r²SCAN predicts that TaMnRh2 [P4/mmm, #123] (remark: doubtful: it relaxed to a cell whose proportions differ from the given one's by over 8%) has a density of states within about 0.4 eV of the Fermi energy of 0.477 states/eV per atom, a spin polarisation in the vicinity of the Fermi level of -66.33 %, a max. Γ phonon freq. (computed cell) of 249.1 1/cm and a maximum spin magnetic moment on a single atom of 3.828 Bohr magnetons.

r²SCAN gives VFeP [Pnma] a ρ × λ (worst axis) of 125 ×10⁻¹⁶ Ω m².

r2SCAN + spin-orbit coupling predicts that YBO3 [R-3c] has an energy separation of the spin-split valence bands of 0.00 meV, a valence-band spin-splitting strength α_v of 0.00 eV Å, a spin splitting Δ_CB of 0.00 meV and a conduction-band spin-splitting coefficient α of 0.00 eV Å.

r²SCAN predicts that Sc2FeRhGa4 [Amm2, #38] has a d ln μ/d ln V of the magnetic moment μ of 0.95.

r²SCAN predicts that NiCu14Au [Amm2, #38] has an average Ni Bader charge of 0.00 e, an average Cu Bader charge of 0.04 e and an average Au Bader charge of -0.59 e.

r²SCAN predicts that MgPd7As2Te2 [I4/mmm, #139] has a hyperbolic window width of 0.00 eV and an average interband ε₂ between 800 and 2500 nm of 44.

r²SCAN gives a substitutional bismuth dopant complexed with a substitutional phosphorus dopant in diamond cubic Si an E(d = 3.85 Å) − E(nearest pair) for q = +2 (lowest found) of -0.15 eV, an E(d = 4.52 Å) − E(nearest pair) for q = +2 (lowest found) of -0.17 eV and an E(d = 5.45 Å) − E(nearest pair) for q = +2 (lowest found) of -0.22 eV.

r²SCAN gives V3Si on SiGe(001) an interface energy of 1.06 J/m^2.

r2SCAN+rVV10 gives Rb3SmY2S6 [C2/m, #12] a V/N of 27.4 A^3/atom.

r²SCAN predicts that NiAs-type IrSn has an average Ir Bader charge of -0.92 e and an average Sn Bader charge of 0.92 e.

r2SCAN with HSE06 band edges gives the lithium self-interstitial in Li2PdO2 [Immm, #71] (in the growth limit that most favours this defect) (remark: further charges may be stable) a formation energy E_f of the defect with charge +1 for a Fermi level at the top of the valence band of 0.12 eV and a formation energy E_f of the defect with charge 0 for a Fermi level at the top of the valence band of 2.28 eV.

r²SCAN predicts that La2CuFeO6 [P2_1/c, #14] has a Curie temperature of 740 K, a mean-field ordering temperature of 959 K, a Weiss temperature θ_W of -432 K, a bandwidth of spin-wave excitations of 471 meV, a quadratic spin-wave dispersion coefficient of 1120 meV Å² and an exchange stiffness coefficient of 11 pJ/m.